First-principles data

crystal; space group; theory; thermal expansion along c at 300 K by a learned potential [10⁻⁶/K]
MoB3; R-3m; a learned potential, quasi-harmonic to first order, on a structure that the potential relaxed and DFT didn't; 5.6